Calculated properties

Calculations on Li8WO6 (R-3) with PBEsol yield a unit cell volume (hexagonal axes) of 382.1 Å³, a number of atoms in the cell of 45 and a volume per atom of 8.491 Å³.
Calculations on BeW6O12 (R3, No. 146) with PBEsol yield a unit cell volume (hexagonal axes) of 692.0 Å³ and a number of atoms in the cell of 57.
With rev-vdW-DF2, we obtain for ZrTiSe4 (P2/m, No. 10) a unit cell volume of 139.7 Å³ and a number of formula units Z of 1.
Calculations on LaIrGe (P213) with PBEsol yield a unit cell volume of 269.3 Å³ and a number of atoms in the cell of 12.
Calculations on Mg2PbSiP4 (I-4, No. 82) with HSE06 yield a unit cell volume (Z = 2) of 373.7 Å³.
With LDA, we obtain for ZrTiC2 (R-3m, No. 166) a unit cell volume (hexagonal axes) of 132.6 Å³ and a number of formula units Z of 3.
Calculations on Sc3Pd2Cu (P-3m1, No. 164) with r2SCAN yield a unit cell volume (12 atoms) of 211.2 Å³.
Calculations on Li2AcV2O6 (I4/mmm, No. 139) with r2SCAN yield a unit cell volume of 265.5 Å³ and a number of formula units Z of 2.
Calculations on TaPtS4 (C2/m, No. 12) with PBE+D3(BJ) yield a unit cell volume of 228.7 Å³, a number of atoms in the cell of 12 and a volume per atom of 19.06 Å³.
With PBEsol, we obtain for Sc2InGaN4 (P4mm, No. 99) a unit cell volume of 89.35 Å³ and a number of formula units Z of 1.
With r2SCAN, we obtain for Pr2Mn4GeSiC2 (Amm2, No. 38) a unit cell volume of 317.6 Å³ and a number of formula units Z of 2.
Calculations on YScZn2 (P4/mmm, No. 123) with r2SCAN yield a unit cell volume (Z = 1) of 81.88 Å³.
With rVV10, we obtain for Ge2TeSe (Pmc21) a unit cell volume of 221.9 Å³, a number of formula units Z of 2 and a volume per atom of 27.74 Å³.
With HSE06, we obtain for Cu6SiO8 (F-43m, No. 216) a unit cell volume of 875.9 Å³ and a number of formula units Z of 4.
Calculations on tetragonal rutile stannic oxide with MACE-MPA-0 (machine-learned potential) yield a unit cell volume of 75.20 Å³, a number of formula units Z of 2 and a volume per atom of 12.53 Å³.
Calculations on thenardite (sodium sulphate) with PBEsol yield a unit cell volume (56 atoms) of 710.8 Å³ and a volume per atom of 12.69 Å³.
Calculations on MnPo2 (Pa-3, No. 205) with r²SCAN+rVV10 yield a unit cell volume (12 atoms) of 359.9 Å³ and a volume per atom of 29.99 Å³.
With MACE-MPA-0 (machine-learned potential), we obtain for molybdenum phosphide (P63/mmc, No. 194) a unit cell volume (4 atoms) of 56.77 Å³.
Calculations on Cr2Nb11O8 (I4/mmm, No. 139) with PBEsol yield a unit cell volume of 554.8 Å³ and a number of atoms in the cell of 42.
Calculations on ScNiCuGa (F-43m) with r2SCAN yield a unit cell volume (16 atoms) of 222.7 Å³.
With rVV10, we obtain for AlSiSe (R-3m) a unit cell volume (hexagonal axes) of 432.9 Å³, a number of atoms in the cell of 18 and a volume per atom of 24.05 Å³.
With PBEsol, we obtain for PdNiSn6 (P-1) a unit cell volume of 187.2 Å³ and a number of formula units Z of 1.
With r²SCAN+rVV10, we obtain for C14H17N5 (P-1) a unit cell volume (72 atoms) of 612.0 Å³.
Calculations on ZnSc2S4 (Fd-3m, No. 227) with r2SCAN yield a unit cell volume of 1154 Å³ and a number of formula units Z of 8.